When Sr3CaAu2O4Cl2 (Pm) is calculated with SevenNet-l3i5 (machine-learned potential), the unit cell volume is 262.2 Å³, the number of formula units Z is 1 and the volume per atom is 21.85 Å³.
We ran hybrid DFT (HSE06) on barium hexafluorohafnate (R-3) and found that its unit cell volume (hexagonal axes) is 372.5 Å³ and its number of formula units Z is 3.
We ran DFT (r2SCAN) on In5GaS7 (P21/m) and found that its unit cell volume is 595.9 Å³ and its number of atoms in the cell is 26.
When Ca3Ga2Sb4 (Pnnm) is calculated with r²SCAN+rVV10, the unit cell volume (Z = 2) is 516.2 Å³.
We ran DFT (LDA) on MnBiSbTe4 (R3m) and found that its unit cell volume (hexagonal axes) is 619.6 Å³ and its number of formula units Z is 3.
When LaRuNiP2 (I-4m2) is calculated with DFT-PBEsol, the unit cell volume (Z = 2) is 164.9 Å³ and the volume per atom is 16.49 Å³.
We ran r²SCAN+rVV10 on HgAu2SiTe4 (P-4) and found that its unit cell volume (Z = 1) is 243.7 Å³.
When Ga2InAsSb2 (Imm2) is calculated with PET-OMAD-S (machine-learned potential), the unit cell volume (12 atoms) is 341.0 Å³ and the volume per atom is 28.42 Å³.
When Li3Sc2PaS6 (C2/m) is calculated with DFT (r2SCAN), the unit cell volume (24 atoms) is 454.3 Å³.
When InSn2Br5 (I4/mcm) is calculated with HSEsol, the unit cell volume (32 atoms) is 962.6 Å³ and the volume per atom is 30.08 Å³.
When Sr4V3O10 (C2/m) is calculated with PBE+U, the unit cell volume (Z = 2) is 435.2 Å³.
When Ta3Nb2Bi (Cmmm) is calculated with DFT-PBEsol, the unit cell volume is 222.8 Å³ and the number of formula units Z is 2.
We ran DFT (r2SCAN) on CaZnSn (P63mc) and found that its unit cell volume is 141.5 Å³, its number of atoms in the cell is 6 and its volume per atom is 23.59 Å³.
We ran BEEF-vdW on AuBiIn (F-43m) and found that its unit cell volume is 343.5 Å³, its number of formula units Z is 4 and its volume per atom is 28.62 Å³.
When TiNbCo3Al3 (Pmm2) is calculated with PET-OMat-S (machine-learned potential), the unit cell volume is 110.5 Å³, the number of atoms in the cell is 8 and the volume per atom is 13.81 Å³.
When Pd4Se (P-421c) is calculated with PET-OMat-S (machine-learned potential), the unit cell volume (10 atoms) is 161.6 Å³.
We ran DFT (r2SCAN) on RhNiP (P-62m) and found that its unit cell volume is 106.5 Å³ and its number of formula units Z is 3.
When C26H24N2NiO2S4 (P-1) is calculated with r²SCAN+rVV10, the unit cell volume (Z = 1) is 596.5 Å³ and the volume per atom is 10.11 Å³.
When YZnSn2 (P4/nmm) is calculated with PET-MAD-S 1.6 (machine-learned potential), the unit cell volume (8 atoms) is 186.1 Å³.
We ran r²SCAN+rVV10 on CsK3Ba8O10 (P-3m1) and found that its unit cell volume is 982.1 Å³ and its number of formula units Z is 2.
When NaLi2F3 (Immm) is calculated with mBEEF, the unit cell volume (12 atoms) is 116.9 Å³.
When GaAl2NAs2 (I-4m2) is calculated with DFT-PBEsol, the unit cell volume (Z = 2) is 211.5 Å³.
When Al2BiP (I-42d) is calculated with hybrid DFT (HSE06), the unit cell volume is 406.9 Å³, the number of formula units Z is 4 and the volume per atom is 25.43 Å³.
When IrCu3 (Pmm2) is calculated with MACE-MPA-0 (machine-learned potential), the unit cell volume is 50.94 Å³ and the number of atoms in the cell is 4.
We ran DFT (r2SCAN) on FeGe (Pnma) and found that its unit cell volume (8 atoms) is 110.4 Å³.
We ran r²SCAN+D3(BJ) on B2Cl3I3 (P-6) and found that its unit cell volume is 282.3 Å³ and its number of atoms in the cell is 8.
We ran DFT-PBE on Cs2MnSnTe4 (Fddd) and found that its unit cell volume is 2828 Å³ and its number of atoms in the cell is 64.
When MgZnO2 (R-3m) is calculated with hybrid DFT (HSE06), the unit cell volume (hexagonal axes) is 114.1 Å³ and the number of formula units Z is 3.
We ran DFT-PBE on PdGa (P213) and found that its unit cell volume (8 atoms) is 122.1 Å³.
When MnAu8Zn6 (R-3) is calculated with DFT (r2SCAN), the unit cell volume (hexagonal axes, 45 atoms) is 790.2 Å³.
When CoRhAs (Pnma) is calculated with DFT (r2SCAN), the unit cell volume is 155.2 Å³ and the number of formula units Z is 4.
We ran DFT (r2SCAN) on ZrTa2Nb2 (C2/m) and found that its unit cell volume is 189.2 Å³, its number of formula units Z is 2 and its volume per atom is 18.92 Å³.